Compound	Symmetry	Case	Method	Remark	Longitudinal sound velocity v$_l$ (polycrystalline) [km s⁻¹]	Transverse wave speed c$_T$ in a polycrystalline solid [km s⁻¹]	Elastic Debye temperature θ$_D$ [K]
Al$_5$GaNP$_3$As$_2$	Pm	-	GFN1-xTB (tight binding)	-	5.962	3.222	394.3
CoNi$_2$Cu	R$\bar{3}$m	-	PBEsol	-	6.061	3.223	488.2
Ca2CoWO6	Fm-3m, #225	-	PET-OMat-S (machine-learned potential)	-	6.458	3.386	487.5
Ru4Hf3Si	Im-3m	-	PBEsol	-	5.397	2.954	394.6
TaWNbRu	F$\bar{4}$3m	-	PET-OMAD-S (machine-learned potential)	-	5.066	2.617	347.2
Zr5ScSn2	I4/mmm	-	PBEsol	-	4.704	2.389	286.9
Hf2Ti2CN	Pm	-	PBEsol	-	6.080	3.475	477.0
ZrFeCoIn	F-43m	-	PET-OMat-S (machine-learned potential)	-	5.416	3.111	413.9
CdPtSn	F$\bar{4}$3m	using the MgPtSn cell parameters	MACE-MPA-0 (machine-learned potential)	-	3.440	1.358	164.9
CoAu$_7$	Fm$\bar{3}$m	-	PET-OMat-S (machine-learned potential)	not the ground state	3.022	0.967	126.7
NbS (niobium(II) sulfide)	I4$_1$md	-	r2SCAN	-	6.997	3.919	519.9
Ba$_8$Zn$_3$Cd	C2/m	-	PBEsol	-	2.525	1.499	143.4
W$_2$CrMn	Fm$\bar{3}$m	using the Nb$_2$CrMn cell parameters	SevenNet-l3i5 (machine-learned potential)	-	3.754	1.868	254.5
Mo$_6$Sn$_2$O	Fm$\bar{3}$m	-	PET-OMat-S (machine-learned potential)	-	4.897	2.312	307.1
HfFeCoGa	F$\bar{4}$3m	-	PET-OMat-S (machine-learned potential)	-	5.209	2.967	412.0